Sr2CuO3 (space group Immm) by r2SCAN → distance to the convex hull 0.0 meV/atom, cohesive energy per atom 4.99 eV per atom, crystallographic density Dx 5.48 g/cm3